Er3Si5/ZnS (110) Schottky junction by r²SCAN => γ_int 0.08 J/m^2
C49-TiSi2 on Si(001), with segregated Ge by r²SCAN => γ_int 1.58 J/m^2
PdPb2 on InP(001) by r²SCAN => γ_int 0.62 J/m^2
YPt3/Si (111) Schottky junction by r²SCAN => γ_int 0.12 J/m^2
ScSi/Si (100) Schottky junction, with Pd segregated at the interface by r²SCAN => γ_int 0.76 J/m^2
Y3Si5/ZnSe (001) Schottky junction by r²SCAN => γ_int -0.85 J/m^2
Hf5Ga3/4H-SiC (000-1) Schottky junction by r²SCAN => γ_int 1.35 J/m^2
HfSi/ZnO (10-10) Schottky junction by r²SCAN => γ_int -0.02 J/m^2